Calculations on RhPt5 (space group Cmmm) (+3% biaxial strain in the (010) plane) with r²SCAN yield a softest optical mode frequency at q = 0 (negative if unstable) of 96.44 cm⁻¹.